DFT results

a tetragonal Ir<sub>3</sub>Si(101) contact to monoclinic Y<sub>2</sub>Si<sub>2</sub>O<sub>7</sub>(110) was studied in r²SCAN+rVV10 with HSE06 band edges (remark: this method failed a lab check: a barrier's change between two metals on one substrate), where its Schottky barrier to the conduction band equals 2.97 eV and its Schottky barrier to the valence band equals 3.64 eV.

Within r²SCAN+rVV10 with HSE06 band edges, the Cu(110)–ML MoTe<sub>2</sub> interface (remark: this method failed a lab check: a barrier's change between two contacts, against spectra) is found to have a Schottky barrier to the conduction band of 0.492 eV and a Schottky barrier to the valence band of 0.884 eV.

Within r²SCAN+rVV10 with HSE06 band edges, a hexagonal NbN(10-10) contact to tetragonal HgCdTe<sub>2</sub>(001) [zincblende (100)] (remark: this method failed a lab check: a barrier's change between two metals on one substrate) is found to have a Schottky barrier to the conduction band of 0.572 eV and a Schottky barrier to the valence band of -0.139 eV.

Cu on top of Ga<sub>2</sub>AsSb(110) was studied in r²SCAN with HSE06 band edges (remark: this method failed a lab check: a barrier's change between two contacts on one III–V crystal; this method failed a lab check: a barrier's change between two nitrides or other such compounds on Si or Ge), where its Schottky barrier to the conduction band equals 0.133 eV and its Schottky barrier to the valence band equals 0.279 eV.